First-principles data

crystal; symmetry; theory; estimated energy separation from the Ce³⁺ 5d state to the conduction band minimum [eV]
BaCaGeO4; Pnma; PBEsol, at the ground state's structure; 0.23
La3GdO4Cl4; Pmm2; r2SCAN+U, at the ground state's structure; 0.02